Crystal; Space group; Case; Theory; Result
HgSe0.238Te0.762; P3221; random alloy; HSE06 hybrid DFT; E_c(M) − E_VBM 1.25 eV
Ba3V1.5P0.5O8; R-3m; statistically disordered mixed crystal; HSE06 hybrid DFT; "band gap from the valence band maximum to the conduction band edge near k = (0.42, 0, 0.93) 5.38 eV; band gap from the valence band maximum to the conduction band edge near k = (0.26, 0.29, 1.48) 5.54 eV; band gap from the valence band maximum to the conduction band edge near k = (0.17, 0, 1.47) 5.54 eV"
Sr0.3Ba2.7V2O8; R-3m; statistically disordered mixed crystal; HSE06 hybrid DFT; "band gap from the valence band maximum to the conduction band edge near k = (0.38, 0, 1.13) 5.45 eV; gap from the valence-band maximum to the Γ-point conduction-band edge 5.64 eV"